Calculated properties

| compound | symmetry | functional | formation energy per atom [eV per atom] | experiment |
|---|---|---|---|---|
| K3Co2Cl8 | P-1 | r²SCAN+U+rVV10 | -1.5 | - |
| CsAgAu$_{2}$Se$_{2}$ | C2/m, monoclinic | PET-OMat-S (machine-learned potential) | -0.5 | - |
| ordered Sr$_{0.5}$Ca$_{0.5}$AgBi | P3m1, trigonal | r²SCAN+rVV10 | -0.7 | - |
| TiAu$_{2}$Zn | P4/mmm, tetragonal | OFR2 | -0.3 | - |
| chalcopyrite CdGeP2 | I-42d | r2SCAN | -0.2 | formation enthalpy -97.2 kJ/mol |
| Na2VCl5 | C2/m | r²SCAN+U+rVV10 | -1.7 | - |
| VPt$_{2}$Al$_{3}$ | P-3m1, trigonal | r2SCAN | -0.9 | - |
| Ba$_{3}$(SH)$_{4}$S | P-3m1, trigonal | r²SCAN+rVV10 | -1.3 | - |